Computed values

K2LiZnF6 in Fm-3m by r2SCAN -> Curie temperature 146 K, mean field temperature 182 K, Curie Weiss temperature 182 K, magnon bandwidth 127 meV